Calculated properties

magnesium copper phosphide (MgCuP) (space group P4/nmm) / r2SCAN / calculated direct gap E_g^dir 0.90 eV
C18H20N4O6 (space group P-1) / HSE06 / calculated direct gap E_g^dir 3.37 eV / calculated band gap including spin-orbit coupling 3.38 eV
rubidium potassium cerium chloride (RbKCeCl₆) (space group P-31c) / HSE06 / calculated direct gap E_g^dir 3.26 eV / calculated band gap including spin-orbit coupling 3.17 eV
potassium barium cobalt bromide (KBaCo₂Br₈) (space group P-1) / HSE06 / calculated direct gap E_g^dir 0.52 eV
copper scandium oxide (Cu₂ScO₄) (space group C2/c) / r2SCAN / calculated direct gap E_g^dir 0.55 eV
strontium silver scandium telluride (SrAgScTe₃) (space group Pnma) / HSE06 / calculated direct gap E_g^dir 1.14 eV / calculated band gap including spin-orbit coupling 0.95 eV / calculated smallest same-k valence-to-conduction gap with SOC 0.95 eV
potassium praseodymium samarium oxide (K₃Pr₂SmO₆) (space group C2/m) / HSE06 (remark: 4f levels left out) / calculated direct gap E_g^dir 5.19 eV